Calculated properties

r2SCAN+D3(BJ) run on orthorhombic vanadium(IV) sulfide (VS2) in Cmcm finished: mean density of states in a window of roughly ±0.4 eV centred on EF = 0.274 states/eV per atom, spin polarization near the Fermi level = -52.46 %, maximum site-projected spin moment = 0.947 μB
HSE12 run on trigonal Zr6CuBi2 in P31m finished: mean density of states in a window of roughly ±0.4 eV centred on EF = 0.524 states/eV per atom
HSE12s run on trigonal NbMn8Co3 in P3m1 (remark: doubtful: the cell isn't fully relaxed) finished: mean density of states in a window of roughly ±0.4 eV centred on EF = 0.435 states/eV per atom, spin polarization near the Fermi level = -16.18 %, maximum site-projected spin moment = 4.364 μB
GFN1-xTB (tight binding) run on orthorhombic Zr2WMoS8 in Pmm2 (remark: doubtful: it relaxed to a cell whose proportions differ from the given one's by over 8%) finished: mean density of states in a window of roughly ±0.4 eV centred on EF = 0.564 states/eV per atom